Computed values

Compound  Space group  Theory  Remark  p-type doping limit above the VBM [eV]  E_C − E_F at the n-type dopability limit [eV]
LaCuHf2N4  Cmcm, #63  r2SCAN with HSE06 band edges  -  -0.25  0.27
La2O2(SO4)  C2/c, #15  r2SCAN with HSE06 band edges  -  1.09  2.34
MgSO4  Cmcm, #63  r2SCAN with HSE06 band edges  only lower bounds  0.93  2.80